DFT results

Calculations on diamond-cubic Ge [Fd-3m] with GFN1-xTB (tight binding) yield a cell volume (8 atoms) of 195.1 Å³.

Calculations on IrGdSi [Pnma, no. 62] with DFT (r2SCAN) yield a cell volume of 217.9 Å³ and a number of formula units Z of 4.

Calculations on SnAlRe [P4/nmm, no. 129] with r2SCAN-L yield a cell volume of 100.9 Å³ and a number of formula units Z of 2.

Calculations on Al8Pd7Ag [Cm, no. 8] with DFT (r2SCAN) yield a cell volume of 496.0 Å³ and a number of formula units Z of 2.